Computed values

[r²SCAN+rVV10] Cr2CuTe4 (space group Fd-3m): bulk modulus B_0 = 65 GPa
[r2SCAN] chalcopyrite InLiTe2: theoretical density = 4.63 g/cc, E_hull (compound itself excluded from the hull) = -41 meV per atom, cohesive energy per atom = 2.91 eV/atom; vs measured: density = 4.87 g/cm³ (tetragonal)
[r2SCAN] CsHS2O6F2 (space group C2/c): ΔE_f = -1.70 eV/atom
[r²SCAN with HSE06 band edges] UO2Cl2 (space group Pnma), S_Cl, in equilibrium with the host's decomposition products: E_f(q = +1, E_F = E_VBM) = 0.70 eV, E_f(q = 0, E_F = E_VBM) = 2.69 eV, E_f(q = -1, E_F = E_VBM) = 4.80 eV
[r²SCAN+SOC] KInB2F8 (space group P-3): spin splitting ΔE_VB = 0.00 meV, valence-band spin-splitting strength α_v = 0.00 eV Å, CB spin splitting = 0.00 meV, spin-splitting parameter α of the conduction band = 0.00 eV Å
[PBEsol] GaInZn4O7 (space group P6_3/mmc), under biaxial strain of +2.4% in the (0001) plane, other dimensions fixed: minimum optical phonon frequency ω_min at the Γ point (imaginary modes negative) = 26.99 cm-1
[r2SCAN] CrMoSi4 (space group P4/mmm): bare intraband plasma frequency ħω_p = 1.87 eV, minimum unscreened ħω_p over polarizations = 1.67 eV, solar energy absorption of an opaque layer = 55 %, visible transmittance T_vis at a film thickness of 10 nm = 25 %, hyperbolic bandwidth = 0.00 eV, mean interband ε″ (800–2500 nm) = 6.3
[r²SCAN+rVV10] CuPr2RbS4 (space group Cmcm): Cu–S nearest-neighbor distance = 2.34 Å, Pr–S nearest-neighbor distance = 2.79 Å, Rb–S nearest-neighbor distance = 3.27 Å
[HSE06+SOC] Hg2BeTe3 (space group Cmc21): intrinsic Seebeck coefficient at 600 K with DOS scattering = -780 μV/K, intrinsic Seebeck coefficient at 900 K with DOS scattering = -525 μV/K
[r²SCAN+U] MoPbLiF6 (space group P-31c): m_e* = 1.10 mₑ
[LMBJ] IrKSe2 (space group R-3m), at the lattice parameters of KIrS2: m_e* = 0.40 mₑ
[HSE06+SOC] TiSrSiO5 (space group C2/c), holes: maximum S²σ/τ at 300 K = 18 ×10¹⁰ W/(m K² s), maximum S²σ/τ at 600 K = 31 ×10¹⁰ W/(m K² s), maximum S²σ/τ at 900 K = 34 ×10¹⁰ W/(m K² s)